First-principles data

Calculations on CaNi<sub>12</sub> [No. 139] with r2SCAN yield a magnetic moment per atom of 0.61 Bohr magnetons per atom.